Calculated properties

* C18H16CuNa2O16 (P-1): r2SCAN+rVV10 elastic stiffness constant C11 48.7 GPa, elastic stiffness constant C12 15.6 GPa, elastic stiffness constant C13 36.3 GPa, elastic stiffness constant C22 36.9 GPa, elastic stiffness constant C23 19.5 GPa, elastic stiffness constant C33 81.5 GPa
* K2TaPN4 (I-4): r2SCAN cohesive energy E_c including the spin-orbit interaction 4.93 eV per atom
* Li2ScGaS4 (I-4): r2SCAN ΔH_f -1.52 eV per atom
* 2H-CrS₂ (No. 194): r2SCAN+D3(BJ) ΔH_f -0.71 eV per atom
* Ga4AlN2As3 (R3m), at 15 GPa: HSE06 D(E) averaged from about 0.2 eV below to about 0.2 eV above E_F 0.048 states/eV per atom
* Ti₃HfC₃ (No. 63): r2SCAN Debye temperature Θ_D from the average sound velocity 643.7 K
* Ba₄TaN₄ (No. 15): r2SCAN atomic volume 22.6 Å³/atom
* BaCu2SnGe (P4/nmm): r2SCAN (remark: metallic, and in good metals electrons carry most of the heat) Pugh ratio (K/G) 1.77, longitudinal sound velocity 4.10 km s⁻¹, speed of sound (transverse waves) 2.32 km s⁻¹, average sound velocity 2.58 km s⁻¹, Debye characteristic temperature 276 K, theoretical minimum κ_L 0.63 W m⁻¹ K⁻¹